First-principles data

Crystal & Functional & Remark & Φ$_{Bn}$ [eV] & Φ$_{Bp}$ [eV] \\
\hline
Fm-3m Rh(100) on I-42d CdSnP2(100) & r2SCAN+rVV10 with HSE06 band edges & this method failed a lab check: a barrier's change between two metals on one substrate & 0.46 & 0.73 \\